Calculated properties

formula  space group  theory  remark  result
amorphous Si61Sr39 oxide  -  r2SCAN+rVV10  a learned potential made the glass  ρ 3.363 g cm⁻³; modulus of elasticity 63.954 GPa; mean cation coordination number 5.152; mean bond distance 2.139 Å; energy of formation -3.153 eV per atom
Ba4Cu2O7  P21/c  r2SCAN+U  -  mass density 6.26 g cm⁻³; decomposition energy ΔEd (compound minus competing phases) -11 meV per atom
Cu7In8SnTe16  I-4, no. 82  HSEsol  -  mass density 5.94 g cm⁻³; decomposition energy ΔEd (compound minus competing phases) 73 meV per atom
a-As0.39Se0.37Ge0.24  -  r2SCAN+rVV10  a learned potential made the glass  ρ 4.607 g cm⁻³; modulus of elasticity 24.685 GPa; mean coordination number (MCN) 2.874; mean bond distance 2.444 Å; energy of formation -0.042 eV per atom